{"compound": "TaAl2B6", "space_group": "R-3m", "method": "SCAN", "calculated energy gap [eV]": 0.00}
{"compound": "cubic Li2CuGe", "space_group": "F-43m, No. 216", "method": "PET-OMAD-S (machine-learned potential)", "average volume per atom [Å3/atom]": 12.7}